monoclinic HfO2 in P21/c, Al on Hf's site next to In on Hf's site; HSE06 (remark: the host may rearrange around Al_Hf–In_Hf(+1); a lower state of Al_Hf–In_Hf(+1) may be missing); defect magnetic moment μ in the q = +1 state: 1 μ_B
ML MoSe2 supported on CuZn(110); r2SCAN+rVV10; ideal work of separation (unrelaxed): 0.707 J/m2; equilibrium interlayer distance deq: 2.61 Å; work function Φ of the contact: 4.82 eV; vacuum level shift on adding the 2D layer: -0.410 eV
WTaMoRu in P4mm, no. 99, on the lattice of TiTaMoRu; r2SCAN; intrinsic resistivity at 300 K: 42 uOhm cm
YNb3S6 in P6_3/mcm, no. 193, conduction-band electrons; HSE06+SOC; thermopower at 900 K for a doping level of 1e+18 cm⁻³: -462 μV K⁻¹; thermopower at 900 K for a doping level of 1e+19 cm⁻³: -430 μV K⁻¹; thermopower at 900 K for a doping level of 1e+20 cm⁻³: -238 μV K⁻¹
BaCaMgAsP in Cmc2_1, no. 36; HSE06; ion-clamped dielectric constant: 7.59; optical index n: 2.75; optical anisotropy Δn: 0.020; electronic zero-frequency reflectivity R(0): 0.218; electronic polarisability: 22.3 Å³ per formula unit
CaAg9Al2 in I4_1/amd, no. 141; HSE06; calculated VBM–CBM gap: 0.0 eV
C5H11Cl3GaN in P-1, no. 2; r2SCAN+rVV10; N 2p electron count per atom (filled states): 3.7; centroid of the occupied N 2p PDOS (E_VBM = 0): -4.78 eV; H 1s electron count per atom (filled states): 0.7; centroid of the occupied H 1s PDOS (E_VBM = 0): -3.68 eV; Ga 4s electron count per atom (filled states): 0.8; centroid of the occupied Ga 4s PDOS (E_VBM = 0): -7.14 eV
NiSi2 on Si(110), with segregated Ca; r2SCAN with HSE06 band edges (remark: this method failed its lab check); ΦBn: 0.32 eV; ΦBp: 0.80 eV